First-principles data

With PBEsol, with HSE06's band energies, we obtain for beta-InSe an electron weighted mobility μw (mobility × DOS mass^(3/2)) of 49 cm²/Vs and an electron mobility along [001] (tetragonal) or [0001] (trigonal or hexagonal) of 1600 cm²/Vs.